| Formula | Space group | Method | Spontaneous polarization P_s [μC/cm2] | Ferroelectric switching barrier (upper bound) [meV/atom] | Upper bound on the polar well depth [meV/atom] | Ideal polarisation reversal field (upper limit) [MV/cm] | Total-energy difference E(nonpolar reference) − E(polar) [meV/atom] |
|---|---|---|---|---|---|---|---|
| GaFeSr2O5 | #36 | r²SCAN+U | 49.9 | 148 | 148 | 72.1 | 148 |
| rhombohedral perovskite AlBiO3 | - | r²SCAN | 93.0 | 29.3 | 29.3 | 6.9 | 29.3 |